Simulation summary

* Cs2RbCl3 [P-3m1]: r²SCAN+rVV10 theoretical smallest direct band-gap energy E_g,dir 5.47 eV